DFT results

Q: What does DFT (r2SCAN) give for the Ca-Ni-Zn compound Ca2NiZn (Amm2)?
A: The EFG V_zz (Ni) is 1.32 ×10²¹ V/m², the η of the EFG at Ni is 0.42, the magnitude of the Ni quadrupole coupling constant is 5.18 MHz, the highest nuclear quadrupole resonance frequency of nickel is 2.67 MHz, the EFG V_zz (Zn) is -5.25 ×10²¹ V/m² and the η of the EFG at Zn is 0.69.

Q: What does DFT (r2SCAN) give for the Mg-Pd-Ag-Au compound Mg4PdAg2Au (R-3m)?
A: The EFG V_zz (Pd) is -0.72 ×10²¹ V/m², the η of the EFG at Pd is 0.00, the magnitude of the Pd quadrupole coupling constant is 11.5 MHz, the highest nuclear quadrupole resonance frequency of palladium is 3.44 MHz, the EFG V_zz (Ag) is 0.20 ×10²¹ V/m² and the η of the EFG at Ag is 0.00.